According to r2SCAN+rVV10, Cs2BaThS4 (No. 10) (remark: without LO-TO splitting) has a highest Γ-point phonon frequency of 280 cm^-1.
According to HSE06 hybrid DFT, Ta2WTi (No. 225) (remark: without LO-TO splitting) has a highest Γ-point phonon frequency of 216 cm^-1.
At the HSE06 hybrid DFT level, Na3SH (No. 221) (remark: without LO-TO splitting) shows a highest Γ-point phonon frequency of 942 cm^-1.
At the rVV10 level, LaH2Br (No. 166) (at 6 gigapascals) (remark: without LO-TO splitting) shows a highest Γ-point phonon frequency of 1187 cm^-1.